Simulation summary

Q: What does optB88-vdW give for Zn2CdSnO4 (#6)?
A: The cell volume (8 atoms) is 111.4 Å³.

Task: estimate the r2SCAN meta-GGA result for Ir9LaCa2 (#166).
Answer: unit cell volume (hexagonal axes) 642.6 Å³ and number of atoms in the cell 36